Task: estimate the r²SCAN+rVV10 result for amorphous Si0.73Ba0.21Y0.06O0.542N0.812 (remark: a learned potential made the glass).
Answer: ion-clamped dielectric constant 3.54 and relative permittivity ε_r (static) 10.1

Task: estimate the r²SCAN+rVV10 result for amorphous 66.7SiO2–16.7Al2O3–16.7P2O5 (mol%) (remark: a learned potential made the glass).
Answer: ion-clamped dielectric constant 2.24 and relative permittivity ε_r (static) 4.42

Q: What does r²SCAN+rVV10 give for amorphous Hf76La14Al10 oxide (remark: a learned potential made the glass)?
A: The ion-clamped dielectric constant is 4.22 and the relative permittivity ε_r (static) is 19.9.

Task: estimate the r²SCAN+rVV10 result for amorphous Ge21S79 (remark: a learned potential made the glass).
Answer: ion-clamped dielectric constant 4.36 and relative permittivity ε_r (static) 5.42

Task: estimate the r²SCAN+rVV10 result for amorphous 57HfO2–23TiO2–20MgO (mol%) (remark: a learned potential made the glass).
Answer: ion-clamped dielectric constant 4.31 and relative permittivity ε_r (static) 18.5

Task: estimate the r²SCAN+rVV10 result for amorphous Si58Al16Ti15B11 oxide (remark: a learned potential made the glass; the cells have voids).
Answer: ion-clamped dielectric constant 2.49 and relative permittivity ε_r (static) 5.14

Task: estimate the r²SCAN+rVV10 result for amorphous Si43Se57 (remark: a learned potential made the glass).
Answer: ion-clamped dielectric constant 5.46 and relative permittivity ε_r (static) 7.06

Q: What does r²SCAN+rVV10 give for amorphous Si51Ca49 oxynitride with 26% N (remark: a learned potential made the glass)?
A: The ion-clamped dielectric constant is 3.10 and the relative permittivity ε_r (static) is 11.2.

Task: estimate the r²SCAN+rVV10 result for amorphous Si0.75Y0.25O0.938N0.625 (remark: a learned potential made the glass).
Answer: ion-clamped dielectric constant 3.38 and relative permittivity ε_r (static) 9.58

Q: What does r²SCAN+rVV10 give for amorphous 80Ta2O5–20Bi2O3 (mol%) (remark: a learned potential made the glass)?
A: The ion-clamped dielectric constant is 4.46 and the relative permittivity ε_r (static) is 24.5.

Q: What does r²SCAN+rVV10 give for amorphous 51.9TiO2–37.6ZnO–10.5Nb2O5 (mol%) (remark: a learned potential made the glass)?
A: The ion-clamped dielectric constant is 5.01 and the relative permittivity ε_r (static) is 26.8.

Q: What does r²SCAN+rVV10 give for amorphous Al0.54La0.46O1.39N0.073 (remark: a learned potential made the glass)?
A: The ion-clamped dielectric constant is 3.55 and the relative permittivity ε_r (static) is 16.3.

Task: estimate the r²SCAN+rVV10 result for amorphous P10Se77S13 (remark: a learned potential made the glass).
Answer: ion-clamped dielectric constant 6.72 and relative permittivity ε_r (static) 8.40

Q: What does r²SCAN+rVV10 give for amorphous 68.7ZnO–28.7GeO2–2.6Al2O3 (mol%) (remark: a learned potential made the glass)?
A: The ion-clamped dielectric constant is 3.63 and the relative permittivity ε_r (static) is 11.2.

Task: estimate the r²SCAN+rVV10 result for amorphous Si0.56Al0.44O1.55N0.153 (remark: a learned potential made the glass).
Answer: ion-clamped dielectric constant 2.57 and relative permittivity ε_r (static) 5.95

Task: estimate the r²SCAN+rVV10 result for amorphous Si0.6B0.32Al0.08O0.72N0.72 (remark: a learned potential made the glass).
Answer: ion-clamped dielectric constant 2.96 and relative permittivity ε_r (static) 5.75